Calculated properties

LuNiB₄ (#65) was studied in PBEsol, quasi-harmonic to first order, at constant pressure, with the electrons' part, if any, where its molar heat capacity Cp at 300 K using the PBEsol functional equals 102.6 J/(mol K).

Within PBEsol, quasi-harmonic to first order, at constant pressure, with the electrons' part, if any, Ac₄Ir₃ (#220) is found to have a molar heat capacity Cp at 300 K using the PBEsol functional of 178.5 J/(mol K).

Within PBEsol, quasi-harmonic to first order, at constant pressure, with the electrons' part, if any, Y₂Ag₂Au (#139) is found to have a molar heat capacity Cp at 300 K using the PBEsol functional of 127.0 J/(mol K).

LiMoZn₆ (#225) was studied in PBEsol, quasi-harmonic to first order, at constant pressure, with the electrons' part, if any, where its molar heat capacity Cp at 300 K using the PBEsol functional equals 191.2 J/(mol K).

Mg2Pd5Hg2Cd (P4/mmm) was studied in PBEsol, quasi-harmonic to first order, at constant pressure, with the electrons' part, if any, where its molar heat capacity Cp at 300 K using the PBEsol functional equals 248 J/(mol K).

chalcopyrite magnesium silicon arsenide (MgSiAs2) was studied in PBEsol, quasi-harmonic to first order, at constant pressure, where its molar heat capacity Cp at 300 K using the PBEsol functional equals 89.2 J/(mol K).

BeB₂C₂ (#194) was studied in PBEsol, quasi-harmonic to first order, at constant pressure, with the electrons' part, if any, where its molar heat capacity Cp at 300 K using the PBEsol functional equals 57.5 J/(mol K).

YRu₂B₂ (#70) was studied in PBEsol, quasi-harmonic to first order, at constant pressure, with the electrons' part, if any, where its molar heat capacity Cp at 300 K using the PBEsol functional equals 102.0 J/(mol K).

In experiments on MgB4 (Pnma), the heat capacity is 70.17 J/(mol K) (298 K). MgB₄ (magnesium tetraboride) (#62) was studied in PBEsol, quasi-harmonic to first order, at constant pressure, with the electrons' part, if any, where its molar heat capacity Cp at 300 K using the PBEsol functional equals 70.5 J/(mol K).

Within PBEsol, quasi-harmonic to first order, at constant pressure, Ag₂ZnCl₄ (#227) is found to have a molar heat capacity Cp at 300 K using the PBEsol functional of 170.1 J/(mol K).

SrAu4In2 (I4/mmm) was studied in PBEsol, quasi-harmonic to first order, at constant pressure, with the electrons' part, if any, where its molar heat capacity Cp at 300 K using the PBEsol functional equals 185.5 J/(mol K).

As measured, CoSi (P213) has a heat capacity of 10.6 cal/(mol K) (293 K). Within PBEsol, quasi-harmonic to first order, at constant pressure, with the electrons' part, if any, ε-cobalt monosilicide (CoSi) is found to have a molar heat capacity Cp at 300 K using the PBEsol functional of 43.4 J/(mol K).